DFT results

Zn2CrWO6 in P21/c
functional: r²SCAN+U
magnetization M: 0.40 μB per atom

NpU2K3O9 in P-3m1
functional: r²SCAN+U
volume: 15.9 Å^3/atom

In3CuMg4 in P4/mmm
functional: DFT-r2SCAN
Mg–Cu nearest-neighbor distance: 2.72 Å
Mg–In nearest-neighbor distance: 3.15 Å

meyerhofferite (CaB3O3(OH)5·H2O), (010) surface, top layer H (out of O2H), then H, 2 O (out of O2H) and H, from the bulk band edges
functional: DFT-HSE06
surface ionisation energy: 7.17 eV

fcc Au, [110] axis strained uniaxially by -1.2%
functional: DFT (LDA)
computed band gap: 0.00 eV
lab value: unstrained Au (Fm-3m): band gap = 0 eV (a metal, no gap)

HgSr3Sb2O9 in P-3m1
functional: HLE17
computed band gap: 0.44 eV

CsAlTe2 in Ama2
functional: TPSS
computed minimum direct band gap: 2.549 eV

Zn3Ca2Ge (010) surface in Pmc21, thickness t = 7.7 Å
functional: r²SCAN+SOC
work function Φ: 2.64 eV

Pt2YO4 in I41/a
functional: DFT-r2SCAN
interband part of Im ε(ω) at a photon energy of 3 eV: 0.86
interband part of Im ε(ω) at a photon energy of 5 eV: 3.2

GaZn2Y in Amm2
functional: DFT-PBEsol
lowest zone-center optical phonon frequency (negative if imaginary): 80.67 cm-1
λ_ep: 0.327
electronic mean free path at T = 300 K: 7.873 nm

La2Sb0.5Bi0.5 in I4/mmm, random alloy
functional: r²SCAN+rVV10
enthalpy of mixing: -0.2 meV/atom
interaction parameter Ω: -0.002 eV per shared site
spin magnetisation per atom: 0.23 μB per atom
D_calc: 7.38 g/cm3
departure of the cell volume from Vegard's law (positive if larger): 0.2 %

Rh5Hf2As in Pbam
functional: DFT-r2SCAN
percentage of solar radiation absorbed by an opaque slab: 45 %
luminous transmittance of a 10 nm thick film: 17 %
width of the hyperbolic frequency range: 0.00 eV
mean imaginary part of the interband dielectric function from 800 to 2500 nm: 35

CdRbCsSiSe4 in Pca21
functional: r²SCAN+rVV10
magnetization M: 0.00 μB per atom

AlB2 in P6/mmm, [11-20] axis strained uniaxially by -1.2%
functional: DFT-HSE06
lowest zone-center optical phonon frequency (negative if imaginary): 298.8 cm-1

Cu2Al2Se3S in C2
functional: r²SCAN with spin–orbit coupling
S (undoped, highest-σ direction, 900 K): -656 uV/K
S (undoped, second-best conducting axis, 900 K): -811 uV/K
Seebeck coefficient α without doping (third most conductive axis, T = 900 K): -774 uV/K

La6C2NS3 in C2/m
functional: DFT-r2SCAN
real part of the dielectric function at 633 nm: 4.7
imaginary part of the relative permittivity at 633 nm: 4.2

Al2FeMn in Pmm2
functional: DFT-r2SCAN
Fe–Al nearest-neighbor distance: 2.60 Å
Mn–Al nearest-neighbor distance: 2.61 Å

Ru2Sc7Te2 in Imm2
functional: DFT-r2SCAN
electric field gradient V_zz at Ru: -10.3 ×10²¹ V/m²
EFG asymmetry (Ru): 0.89
unsigned quadrupole coupling constant (QCC) of Ru: 115 MHz
max. NQR freq. (Ru): 30.9 MHz

SnIn2HgAu2 in P-4m2
functional: DFT-r2SCAN
logarithmic average phonon frequency ω_log in r2SCAN: 7.1 meV
clean-limit London penetration depth (r2SCAN): 39 nm
intrinsic coherence length ξ_0 from r²SCAN: 2278 nm
twice the first moment of the Eliashberg function α²F(ω) in r2SCAN: 44 meV²

NOCl in P21/c
functional: r²SCAN+rVV10 shifted to the HSE06 gap
n (λ = 589 nm, E at 17° to a): 1.96
refractive index n along [010] at λ = 589 nm: 2.40
n (λ = 589 nm, E at 59° to c): 2.68

WRhYb2O6 in C2/m
functional: r²SCAN+U
W–O nearest-neighbor distance: 1.87 Å
Rh–O nearest-neighbor distance: 2.07 Å
Yb–O nearest-neighbor distance: 2.20 Å

TbPm2K3Se6 in C2/m
functional: r²SCAN+rVV10
m_e*: 0.53 m_e

Al4V2Sc in I4/mmm
functional: DFT-r2SCAN
average QTAIM atomic volume of Sc: 12.0 Å3
average QTAIM atomic volume of V: 14.1 Å3
average QTAIM atomic volume of Al: 18.3 Å3

Ga2BaLi2Ge2 (10-17) surface in R-3m
functional: DFT-r2SCAN
specific surface energy: 0.62 J m⁻²